Simulation summary

Task: estimate the DFT (r2SCAN) result for Ta5O8Cl7 (Cmmm).
Answer: cell volume 2978 Å³, number of atoms in the cell 80 and volume per atom 37.23 Å³

Task: estimate the PET-MAD-S 1.6 (machine-learned potential) result for CuAu-ordered Ga0.5Al0.5N.
Answer: unit cell volume (4 atoms) 43.62 Å³

Q: What does DFT-PBEsol give for La2NiGa10 (I4/mmm, no. 139)?
A: The unit cell volume (Z = 2) is 480.6 Å³.

Task: estimate the N12 result for HgS (Pmmn, no. 59).
Answer: cell volume V 340.8 Å³ and number of atoms in the cell 12

Task: estimate the MACE-MPA-0 (machine-learned potential) result for Ba3GaO5 (I4/mcm).
Answer: volume of the unit cell (Z = 4) 652.3 Å³

Q: What does WC give for K2HgSiS4 (I-42m)?
A: The unit cell volume (16 atoms) is 442.9 Å³.

Q: What does DFT (r2SCAN) give for Zr2C (P-31m, no. 162)?
A: The unit cell volume is 153.2 Å³ and the number of atoms in the cell is 9.

Task: estimate the DFT (r2SCAN) result for Ca5In2Sb6 (Pbam, no. 55).
Answer: conventional cell volume 798.7 Å³ and number of atoms in the cell 26